In5Au8Ag2Gd5 (I4/mmm) by r2SCAN -> shear modulus 20.9 GPa, Young's modulus 58 GPa
CsSiI3 (R3m) by r2SCAN -> shear modulus 7 GPa, Young's modulus 17 GPa
Rh3Zn5 (Pnma) by r²SCAN+rVV10 -> shear modulus 57 GPa, Young's modulus 155 GPa
NaSnS2 (R-3m) by r2SCAN -> shear modulus 26 GPa, Young's modulus 66 GPa
TlOH (P213) by r²SCAN+rVV10 -> shear modulus 8 GPa, Young's modulus 21.4 GPa
Be2Pt6GdRb (P6/mmm) by r2SCAN -> shear modulus 29 GPa, Young's modulus 74 GPa
ReTi5Si4 (P4/m) by r2SCAN -> shear modulus 121 GPa, Young's modulus 296 GPa
Bi2AgO2I3 (I4/mmm) by r²SCAN+rVV10 -> shear modulus 19 GPa, Young's modulus 49 GPa
ScCo2TmO6 (Pmc21) by PBE -> shear modulus 97 GPa, Young's modulus 251 GPa
BeCo2Si (Fm-3m) by r2SCAN -> shear modulus 138 GPa, Young's modulus 347 GPa
BeCo2Ge2 (I4/mmm) by r2SCAN -> shear modulus 74 GPa, Young's modulus 192 GPa
calcium molybdate (CaMoO4) (Cmcm) by r2SCAN -> shear modulus 23 GPa, Young's modulus 60 GPa [experimental value: CaMoO4 (I41/a): shear modulus 40 GPa, Young's modulus 103 GPa]